First-principles data

Within DFT-r2SCAN, Mg₂ZnAl₂ (C2/c, monoclinic) is found to have a L* of 91, a CIELAB a* of 0.00, a CIELAB b* of -1 and a colour coordinate C* (CIELAB) of 1.
Within DFT-r2SCAN, LaGaN (R3̄m, rhombohedral) is found to have a L* of 69, a CIELAB a* of -1, a CIELAB b* of -3 and a colour coordinate C* (CIELAB) of 3.
Within r2SCAN+rVV10, LaYTe₂ (R3̄m, rhombohedral) is found to have a L* of 55, a CIELAB a* of 16, a CIELAB b* of 26 and a colour coordinate C* (CIELAB) of 31.
Within DFT-r2SCAN, NdCoSi (P4/nmm, tetragonal) is found to have a L* of 75, a CIELAB a* of -5, a CIELAB b* of 10 and a colour coordinate C* (CIELAB) of 11.
Sr₂PdPt₃As₄ (P4̄m2, tetragonal) was studied in DFT-r2SCAN, where its L* equals 74, its CIELAB a* equals 5, its CIELAB b* equals 19 and its colour coordinate C* (CIELAB) equals 19.
Within DFT-r2SCAN, Sc3Mg3PdGe2 (P-62m) is found to have a L* of 76, a CIELAB a* of -2, a CIELAB b* of -4 and a colour coordinate C* (CIELAB) of 4.
Within DFT-r2SCAN, ZnIn₃ (R3̄m, rhombohedral) is found to have a L* of 93, a CIELAB a* of -2, a CIELAB b* of -1 and a colour coordinate C* (CIELAB) of 2.
Sc₃Rh₂Si₄ (C2/m, monoclinic) was studied in DFT-r2SCAN, where its L* equals 76, its CIELAB a* equals 1, its CIELAB b* equals 1 and its colour coordinate C* (CIELAB) equals 2.
Within DFT-r2SCAN, Zr₂NiZn (P4/mmm, tetragonal) is found to have a L* of 76, a CIELAB a* of 0.00, a CIELAB b* of 4 and a colour coordinate C* (CIELAB) of 4.
Cs₃Ag₂CaCl₉ (P3̄m1, trigonal) was studied in r2SCAN+rVV10, where its L* equals 40, its CIELAB a* equals 12, its CIELAB b* equals 40 and its colour coordinate C* (CIELAB) equals 42.
Within DFT-r2SCAN, V₃Cr₂Rh (P4/mmm, tetragonal) is found to have a L* of 81, a CIELAB a* of 0.00, a CIELAB b* of -1 and a colour coordinate C* (CIELAB) of 1.
Within DFT-r2SCAN, TiTa₄Fe₅ (P4/mmm, tetragonal) is found to have a L* of 78, a CIELAB a* of 1, a CIELAB b* of 0.00 and a colour coordinate C* (CIELAB) of 1.
Within DFT-r2SCAN, Ti₃TaGe₂C₂ (P3m1, trigonal) is found to have a L* of 73, a CIELAB a* of 3, a CIELAB b* of -1 and a colour coordinate C* (CIELAB) of 4.
SrLaPd₂ (P2₁/m, monoclinic) was studied in DFT-r2SCAN, where its L* equals 74, its CIELAB a* equals 1, its CIELAB b* equals 4 and its colour coordinate C* (CIELAB) equals 4.
Within DFT-r2SCAN, TiVCo (Cmcm, orthorhombic) is found to have a L* of 79, a CIELAB a* of 2, a CIELAB b* of 0.00 and a colour coordinate C* (CIELAB) of 2.
Within DFT-r2SCAN, Cu₁₅AuZn₄ (P4/mmm, tetragonal) is found to have a L* of 88, a CIELAB a* of 2, a CIELAB b* of 15 and a colour coordinate C* (CIELAB) of 16.
Within DFT-r2SCAN, CuSeF (Pmn2₁, orthorhombic) is found to have a L* of 74, a CIELAB a* of 6, a CIELAB b* of -6 and a colour coordinate C* (CIELAB) of 9.
Pd₂TiTe₃ (P2₁/m, monoclinic) was studied in r2SCAN+rVV10, where its L* equals 73, its CIELAB a* equals -1, its CIELAB b* equals -3 and its colour coordinate C* (CIELAB) equals 3.
Within r2SCAN+rVV10, BaCaN (P3m1, trigonal) is found to have a L* of 55, a CIELAB a* of 1, a CIELAB b* of -5 and a colour coordinate C* (CIELAB) of 5.
ZrTiPdCu (P4mm, tetragonal) was studied in DFT-r2SCAN, where its L* equals 82, its CIELAB a* equals -5, its CIELAB b* equals 5 and its colour coordinate C* (CIELAB) equals 7.
Within DFT-r2SCAN, CaAg₃ (R3̄m, rhombohedral) is found to have a L* of 93, a CIELAB a* of -1, a CIELAB b* of 7 and a colour coordinate C* (CIELAB) of 8.
CuZnSe2 (R3m) was studied in DFT-r2SCAN, where its L* equals 28, its CIELAB a* equals 23, its CIELAB b* equals -16 and its colour coordinate C* (CIELAB) equals 28.
Within DFT-r2SCAN, Sr₃MgPd₈ (R3m, rhombohedral) is found to have a L* of 79, a CIELAB a* of 2, a CIELAB b* of 5 and a colour coordinate C* (CIELAB) of 5.
Within DFT-r2SCAN, Ti8In2C3N3 (P-3m1) is found to have a L* of 78, a CIELAB a* of 2, a CIELAB b* of 5 and a colour coordinate C* (CIELAB) of 6.
FeIr₄Zn₂Ge (P4/mmm, tetragonal) was studied in DFT-r2SCAN, where its L* equals 77, its CIELAB a* equals 0.00, its CIELAB b* equals 0.00 and its colour coordinate C* (CIELAB) equals 0.00.
Within DFT-r2SCAN, La₂Zn₃GaAl₄ (P4̄m2, tetragonal) is found to have a L* of 81, a CIELAB a* of 2, a CIELAB b* of -1 and a colour coordinate C* (CIELAB) of 2.
AgNi₂Se₃ (P3̄m1, trigonal) was studied in DFT-r2SCAN, where its L* equals 77, its CIELAB a* equals 0.00, its CIELAB b* equals 2 and its colour coordinate C* (CIELAB) equals 2.
Within DFT-r2SCAN, Ni₂PtSe₄ (Fd3̄m, cubic) is found to have a L* of 79, a CIELAB a* of 5, a CIELAB b* of 7 and a colour coordinate C* (CIELAB) of 9.
BaMgZn2In2 (P-3m1) was studied in DFT-r2SCAN, where its L* equals 83, its CIELAB a* equals -1, its CIELAB b* equals -1 and its colour coordinate C* (CIELAB) equals 1.
Within DFT-r2SCAN, La2Rh5InB2 (P4/mbm) is found to have a L* of 72, a CIELAB a* of 1, a CIELAB b* of 0.00 and a colour coordinate C* (CIELAB) of 1.
Within DFT-r2SCAN, Sc2RuGa8 (P4/mmm) is found to have a L* of 82, a CIELAB a* of -1, a CIELAB b* of 1 and a colour coordinate C* (CIELAB) of 1.
SrNiZn (P6̄m2, hexagonal) was studied in DFT-r2SCAN, where its L* equals 79, its CIELAB a* equals 4, its CIELAB b* equals -4 and its colour coordinate C* (CIELAB) equals 5.